monoclinic Cl₂HgSb₂Se₂ (C2/m), (001)-plane biaxial strain: +1.6% by PBEsol → lowest zone-centre optic mode frequency (negative when imaginary) 18.30 cm-1
trigonal CN₂TiW₂ (P3m1) by PET-OMat-S (machine-learned potential) → lowest zone-centre optic mode frequency (negative when imaginary) 104.2 cm-1
tetragonal Cu₃GaS₄ (I4̄2m) by MACE-MPA-0 (machine-learned potential) → lowest zone-centre optic mode frequency (negative when imaginary) 89.18 cm-1
orthorhombic Al₂In₂Sb₅Tl (Imm2) by LDA → lowest zone-centre optic mode frequency (negative when imaginary) 25.94 cm-1
tetragonal C₂Co₄CuFeSc₂ (I4/mmm) by SevenNet-l3i5 (machine-learned potential) → lowest zone-centre optic mode frequency (negative when imaginary) -117.6 cm-1
inverse spinel magnesium orthostannate (Imma) by PBEsol → lowest zone-centre optic mode frequency (negative when imaginary) 116.6 cm-1, average high-frequency dielectric constant 3.538, directionally averaged long-wavelength refractive index 1.881
CrFe5Pd2 (I4/mmm) by PET-OMat-S (machine-learned potential) → lowest zone-centre optic mode frequency (negative when imaginary) 107.2 cm-1
hexagonal FeP₂Ta₆ (P6̄2m) by MACE-MPA-0 (machine-learned potential) → lowest zone-centre optic mode frequency (negative when imaginary) 51.26 cm-1
cubic MoW₄Zr (F4̄3m) by PET-OMAD-S (machine-learned potential) → lowest zone-centre optic mode frequency (negative when imaginary) 121.2 cm-1
rhombohedral CaHfO₆Sc₂ (R3̄) by MACE-MPA-0 (machine-learned potential) → lowest zone-centre optic mode frequency (negative when imaginary) 120.7 cm-1
trigonal LiI (lithium iodide) (P3̄m1) by HSE06+D3 → lowest zone-centre optic mode frequency (negative when imaginary) 44.68 cm-1
tetragonal ordered Ta₂Ge₀.₅Si₀.₅ (I422) by PET-OMat-S (machine-learned potential) → lowest zone-centre optic mode frequency (negative when imaginary) 96.65 cm-1